With HSE06+SOC, we obtain for KPrTe2 (space group #166) (remark: other calculations of this phase find no net moment) a net magnetic moment per formula unit of 1.91 μB.
Calculations on V2Fe (space group #139) with r²SCAN yield a magnetic moment of 0.00 μB per formula unit.
Calculations on K2Al4SnTe8 (space group #5) with r²SCAN yield a magnetic moment of 0.00 μB per formula unit.
With r²SCAN, we obtain for CoNi5 (space group #187) a net moment of 5.56 μB/formula unit.